Na$_{11}$Sb$_3$S$_{16}$ (space group P1), (112) facet / r2SCAN / surface energy 0.23 J/m2
SrPbTeO$_6$ (space group P-31c) / r2SCAN shifted to the HSE06 gap / refractive index at 589 nm (across c) 1.98 / refractive index at 589 nm (along c) 1.87